DFT results

Ca₂Pb₃O₈ in C2/m, No. 12
functional: r2SCAN+rVV10
unit cell volume: 392.0 Å³
number of formula units Z: 2

InGaN₂ in P4̄m2, No. 115
functional: GGA-PBE
unit cell volume: 56.21 Å³
number of formula units Z: 1